Within HSE06, melt-quenched amorphous Ge₀.₂₂As₀.₃₈Te₀.₁₁₆Se₀.₂₈₄ (remark: a learned potential made the glass) is found to have a computed gap without tail states of 1.669 eV. melt-quenched amorphous Ge₀.₃₆Sb₀.₁₉Te₀.₄₅ was studied in r²SCAN+D3 (remark: a learned potential made the glass), where its computed gap without tail states equals 0.960 eV.